RS-DDH predicts that orthorhombic perovskite potassium niobium oxide (pressurized to 7.5 GPa) has a theoretical smallest direct gap of 4.317 eV.